First-principles data

- orthorhombic Ir2Ni(001) [Pnma, no. 62], 3.9 Å slab: PBEsol+DMFT Sommerfeld coefficient 37.74 mJ/(mol K²)